DFT results

Compound, Symmetry, Method, Result
TiPu3K4Te8, "R-3m, no. 166", r2SCAN+rVV10, Vzz at the Ti nucleus 6.67 ×10²¹ V/m²; (Vxx − Vyy)/Vzz at the Ti site 0.04; absolute value of the nuclear quadrupole coupling constant of titanium 39.8 MHz; highest-frequency Ti NQR line 8.53 MHz
ZnAgMn, "P4/nmm, no. 129", DFT-r2SCAN, Vzz at the Mn nucleus -0.56 ×10²¹ V/m²; (Vxx − Vyy)/Vzz at the Mn site 0.00; absolute value of the nuclear quadrupole coupling constant of manganese 4.45 MHz; highest-frequency Mn NQR line 1.33 MHz; Vzz at the Ag nucleus 0.41 ×10²¹ V/m²; (Vxx − Vyy)/Vzz at the Ag site 0.00
TaZr2ScC4, "P2/m, no. 10", DFT-r2SCAN, Vzz at the Sc nucleus -0.38 ×10²¹ V/m²; (Vxx − Vyy)/Vzz at the Sc site 0.79; absolute value of the nuclear quadrupole coupling constant of scandium 2.01 MHz; highest-frequency Sc NQR line 0.402 MHz; Vzz at the Ta nucleus -8.18 ×10²¹ V/m²; (Vxx − Vyy)/Vzz at the Ta site 0.61
EuIBr, "Pnma, no. 62", r2SCAN+rVV10, Vzz at the Eu nucleus 4.17 ×10²¹ V/m²; (Vxx − Vyy)/Vzz at the Eu site 0.91; absolute value of the nuclear quadrupole coupling constant of europium 91.1 MHz; highest-frequency Eu NQR line 24.4 MHz; Vzz at the I nucleus -8.83 ×10²¹ V/m²; (Vxx − Vyy)/Vzz at the I site 0.03
PuBr2Cl2, "Cmmm, no. 65", r2SCAN+rVV10, Vzz at the Br nucleus -16.9 ×10²¹ V/m²; (Vxx − Vyy)/Vzz at the Br site 0.17; absolute value of the nuclear quadrupole coupling constant of bromine 126 MHz; highest-frequency Br NQR line 63.3 MHz; Vzz at the Cl nucleus 4.16 ×10²¹ V/m²; (Vxx − Vyy)/Vzz at the Cl site 0.85
NpGaInCl6, "P42nm, no. 102", r2SCAN+U, Vzz at the In nucleus 1.39 ×10²¹ V/m²; (Vxx − Vyy)/Vzz at the In site 0.79; absolute value of the nuclear quadrupole coupling constant of indium 26.0 MHz; highest-frequency In NQR line 4.10 MHz; Vzz at the Ga nucleus 1.81 ×10²¹ V/m²; (Vxx − Vyy)/Vzz at the Ga site 0.84
Au4AgGe, "Amm2, no. 38", DFT-r2SCAN, Vzz at the Ag nucleus 2.78 ×10²¹ V/m²; (Vxx − Vyy)/Vzz at the Ag site 0.45; Vzz at the Ge nucleus -1.55 ×10²¹ V/m²; (Vxx − Vyy)/Vzz at the Ge site 0.74; absolute value of the nuclear quadrupole coupling constant of germanium 7.35 MHz; highest-frequency Ge NQR line 1.17 MHz
SrCa4Pd2, P21/m, DFT-r2SCAN, Vzz at the Sr nucleus 3.04 ×10²¹ V/m²; (Vxx − Vyy)/Vzz at the Sr site 0.73; absolute value of the nuclear quadrupole coupling constant of strontium 22.4 MHz; highest-frequency Sr NQR line 3.57 MHz
MgZn4Se8O20, "P1, no. 1", DFT-r2SCAN, Vzz at the Mg nucleus -1.84 ×10²¹ V/m²; (Vxx − Vyy)/Vzz at the Mg site 0.66; absolute value of the nuclear quadrupole coupling constant of magnesium 8.86 MHz; highest-frequency Mg NQR line 2.48 MHz
Pd2Ni2Ti2ZrAs4, "Pm, no. 6", DFT-r2SCAN, Vzz at the Zr nucleus -1.74 ×10²¹ V/m²; (Vxx − Vyy)/Vzz at the Zr site 0.43; absolute value of the nuclear quadrupole coupling constant of zirconium 7.42 MHz; highest-frequency Zr NQR line 2.15 MHz
PtNi2Cr, "P4/mmm, no. 123", DFT-r2SCAN, Vzz at the Cr nucleus 1.04 ×10²¹ V/m²; (Vxx − Vyy)/Vzz at the Cr site 0.00; absolute value of the nuclear quadrupole coupling constant of chromium 3.77 MHz; highest-frequency Cr NQR line 1.88 MHz; Vzz at the Ni nucleus -2.08 ×10²¹ V/m²; (Vxx − Vyy)/Vzz at the Ni site 0.72
Sn3NiCa, "Cmmm, no. 65", DFT-r2SCAN, Vzz at the Ca nucleus -0.60 ×10²¹ V/m²; (Vxx − Vyy)/Vzz at the Ca site 0.78; absolute value of the nuclear quadrupole coupling constant of calcium 0.590 MHz; highest-frequency Ca NQR line 0.118 MHz; Vzz at the Ni nucleus -3.30 ×10²¹ V/m²; (Vxx − Vyy)/Vzz at the Ni site 0.16
C19H16ClNO, "P-1, no. 2", r2SCAN+rVV10, Vzz at the O nucleus 16.9 ×10²¹ V/m²; (Vxx − Vyy)/Vzz at the O site 0.58; absolute value of the nuclear quadrupole coupling constant of oxygen 10.5 MHz; highest-frequency O NQR line 2.97 MHz; Vzz at the N nucleus -8.87 ×10²¹ V/m²; (Vxx − Vyy)/Vzz at the N site 0.11
RhPdTlF6, "P312, no. 149", DFT-r2SCAN, Vzz at the Tl nucleus -7.54 ×10²¹ V/m²; (Vxx − Vyy)/Vzz at the Tl site 0.00; Vzz at the Rh nucleus -1.51 ×10²¹ V/m²; (Vxx − Vyy)/Vzz at the Rh site 0.00; Vzz at the F nucleus 12.0 ×10²¹ V/m²; (Vxx − Vyy)/Vzz at the F site 0.98
MgRb2GeBr6, "Fm-3m, no. 225", r2SCAN+rVV10, Vzz at the Rb nucleus 0.00 ×10²¹ V/m²; Vzz at the Mg nucleus 0.00 ×10²¹ V/m²; Vzz at the Ge nucleus 0.00 ×10²¹ V/m²; Vzz at the Br nucleus 22.8 ×10²¹ V/m²; (Vxx − Vyy)/Vzz at the Br site 0.00; absolute value of the nuclear quadrupole coupling constant of bromine 170 MHz
La2AsS, "R-3m, no. 166", r2SCAN+rVV10, Vzz at the La nucleus 0.93 ×10²¹ V/m²; (Vxx − Vyy)/Vzz at the La site 0.00; absolute value of the nuclear quadrupole coupling constant of lanthanum 4.65 MHz; highest-frequency La NQR line 0.995 MHz; Vzz at the As nucleus 1.22 ×10²¹ V/m²; (Vxx − Vyy)/Vzz at the As site 0.00